Calculated properties

Sc5Te2 (space group Cmcm), (0 0 1) surface plane, top layer Sc5Te2, then Sc5Te2
functional: r²SCAN
surface energy: 0.89 J/m²

GaMgN (space group P4/nmm), (0 0 1) surface plane, top layer Ga, then N
functional: r²SCAN
surface energy: 1.34 J/m²

Ca2HfO4 (space group Pbam), (100) surface, 5.7 Å film
functional: r²SCAN
surface energy: 1.62 J/m²

Sc5Sn3 (space group P6_3/mcm), (10-11) surface plane, top layer Sc, then Sn
functional: r²SCAN
surface energy: 1.41 J/m²

B8Nb3V (space group P6/mmm), (10-14) surface plane
functional: r²SCAN
surface energy: 1.91 J/m²

PoO2 (polonium dioxide) (space group Fm-3m), (1 0 0) surface plane
functional: r²SCAN
remark: perhaps lowered by a distortion
surface energy: 0.67 J/m²

CoCu4Ge (space group P2_1/m), (0 0 1) surface plane
functional: r²SCAN
surface energy: 1.11 J/m²

CaPd5 (space group P6/mmm), (21-31) surface plane
functional: r²SCAN
surface energy: 1.45 J/m²

BaMgF4 (barium magnesium fluoride) (space group Cmcm), (0 1 0) surface plane, slab thickness = 21.6 Å
functional: GGA-PBEsol
surface energy: 0.28 J/m²

CaBe2Ge2-type GdIr2Si2, (1 0 1) surface plane
functional: r2SCAN+rVV10
surface energy: 2.15 J/m²

N3Ta2W (space group P-6m2), (11-20) surface plane, slab thickness = 5.8 Å
functional: HSE
remark: doubtful: it includes the strain energy of another functional's geometry
surface energy: 2.81 J/m²

HgO8Pb2U (space group Pmmm), (1 1 0) surface plane
functional: r²SCAN
surface energy: 0.71 J/m²